{"compound": "C10H8CdCl2I2N2", "space_group": "P21/c", "method": "r2SCAN+rVV10", "effective mass of holes in the a direction [m_e]": 0.29}
{"compound": "TlHgNpBr₆", "space_group": "P312", "method": "r2SCAN+rVV10", "magnetization M [μB/atom]": 0.00}
{"compound": "SrSn₂O₅", "space_group": "P2₁2₁2₁", "method": "r2SCAN", "cell volume per atom [Å3/atom]": 14.0}
{"compound": "AuAlTe₂", "space_group": "P1̄", "method": "r2SCAN+rVV10", "effective mass of holes at an angle of 18° to [011̄] [m_e]": 0.54, "effective mass of holes at an angle of 26° to [101̄] [m_e]": 0.69, "effective mass of holes at an angle of 18° to [111] [m_e]": 1.7}